Task: estimate the LAK result for Ti2NiPtGe2 [No. 115] (remark: doubtful: it includes the strain energy of another functional's geometry).
Answer: E_mix (ref. TiPtGe and TiNiGe, both F-43m) 19.65 meV per atom